Formula  Space group  Functional  Average linear CTE at 100 K [×10⁻⁶ K⁻¹]  Average linear CTE at 200 K [×10⁻⁶ K⁻¹]  Average linear CTE at 300 K [×10⁻⁶ K⁻¹]  Average linear CTE at 400 K [×10⁻⁶ K⁻¹]  Average linear CTE at 500 K [×10⁻⁶ K⁻¹]  Average linear CTE at 700 K [×10⁻⁶ K⁻¹]
Co2MnSn  Fm-3m  DFT-r2SCAN  6.6  10.4  11.5  12.1  12.4  12.8
ordered WSe0.5S1.5  P-6m2  r2SCAN+rVV10  4.4  6.3  7.1  7.4  7.5  7.7
ordered MoSe1.5S0.5  P3m1  r2SCAN+rVV10  5.2  7.2  7.9  8.1  8.3  8.4